Calculated properties

At the DFT-r2SCAN level, Li2PdH2 (I4/mmm) shows a cell volume of 97.90 Å³ and a number of formula units Z of 2.
According to mBEEF, HfAl2CdO6 (P-6m2) has a cell volume of 125.0 Å³, a number of formula units Z of 1 and a volume per atom of 12.50 Å³.
At the DFT-PBEsol level, ordered Ba0.5Ca0.5WO4 (I-4) shows a cell volume of 351.7 Å³, a number of atoms in the cell of 24 and a volume per atom of 14.66 Å³.
According to vdW-DF3-opt1, Ga3Zn2Sr (P6/mmm) has a cell volume (6 atoms) of 115.8 Å³ and a volume per atom of 19.30 Å³.
At the PET-OMat-S (machine-learned potential) level, PbHf2Si (Pmn21) shows a cell volume (8 atoms) of 169.1 Å³.
According to DFT-r2SCAN, Ru12La (I4/mmm) has a cell volume (Z = 2) of 396.9 Å³.
According to DFT-PBEsol, BiTa3Li12O16 (R3m) has a cell volume (hexagonal axes) of 912.0 Å³ and a number of formula units Z of 3.
At the DFT-PBE level, 15R-ZnS (R3m) shows a cell volume (hexagonal axes) of 605.1 Å³ and a number of atoms in the cell of 30.
At the SCAN+rVV10 level, Mo2VTa2 (R-3m) shows a cell volume (hexagonal axes) of 236.4 Å³ and a number of formula units Z of 3.
At the r²SCAN+U level, cubic MnCsF3 shows a cell volume (5 atoms) of 81.35 Å³ and a volume per atom of 16.27 Å³.
At the DFT-r2SCAN level, MgAgSn (R-3m) shows a cell volume (hexagonal axes, Z = 6) of 419.0 Å³.
According to DFT-r2SCAN, Mn2GeC (P63/mmc) has a cell volume (Z = 2) of 89.76 Å³.